Simulation summary

When KBi2 [Fd-3m] is calculated with PBEsol, the phonon-limited resistivity at 300 K is 26.9 μΩ cm. When Ti3Pd2PtIn3 [P-62m] is calculated with PBEsol+DMFT, the largest lasting moment of a d shell in the paramagnet is 0.443 μB, the largest instantaneous moment of a d shell is 1.687 μB and the mass enhancement of the quasiparticles is 1.490. We ran r2SCAN+rVV10 with HSE06 band edges on P21/m Bi2In4S9(001) on Cc Cu2GeSe3(010) and found that its valence offset (film less substrate) is -1.54 eV and its conduction offset (film less substrate) is 0.280 eV. We ran r2SCAN+rVV10 on fcc Au (111)/monoclinic ScAl$_{3}$N$_{4}$ (010) [wurtzite (11-20)] (remark: this method failed a lab check: work of separation) and found that its work of separation is 1.36 J/m². When LaIn2Bi3 [Cmmm] is calculated with r2SCAN+rVV10, the electrons per atom (filled shells, In 5p) is 1.5, the electrons per atom (filled shells, Bi 6s) is 1.8, the band centre from the Fermi level (filled shells, Bi 6s) is -10.80 eV, the electrons per atom (filled shells, Bi 6p) is 3.1 and the band centre from the Fermi level (filled shells, Bi 6p) is -2.54 eV. We ran WC on a (1 0 0)-oriented surface of hafnium germanate (HfGeO$_{4}$) [P$\bar{4}$2$_{1}$m] (6.9 Å film) and found that its calculated smallest direct gap is 3.264 eV. We ran r2SCAN+U on Fe$_{3}$O$_{2}$F$_{4}$ [Cmmm] and found that its formation energy is -2.20 eV/atom. When Ca$_{2}$Mg$_{4}$Zn [R$\bar{3}$m] is calculated with r2SCAN, the interband ε2 (3 eV) is 4.9 and the interband ε2 (5 eV) is 1.9.